Computed values

[r²SCAN] orthorhombic YMgCrS4 [Imma, no. 74], at 600 K: lattice thermal conductivity within one 100 nm grain (a) = 2.8 W/(m K), lattice thermal conductivity within one 100 nm grain (b) = 3.0 W/(m K), lattice thermal conductivity within one 100 nm grain (c) = 2.2 W/(m K)
[r²SCAN] Sc2OSe2 [C2/m], at 300 K: lattice thermal conductivity within one 100 nm grain (a) = 3.3 W/(m K), lattice thermal conductivity within one 100 nm grain (b) = 7.4 W/(m K), lattice thermal conductivity within one 100 nm grain (c) = 2.3 W/(m K)